Computed values

We ran r²SCAN+rVV10 on CsCdAuS$_{2}$ in Cmme, orthorhombic and found that its rms displacement along one axis at 0 K (Cs) is 0.052 Å, its rms displacement along one axis at 0 K (Cd) is 0.049 Å, its rms displacement along one axis at 0 K (Au) is 0.042 Å and its rms displacement along one axis at 0 K (S) is 0.057 Å.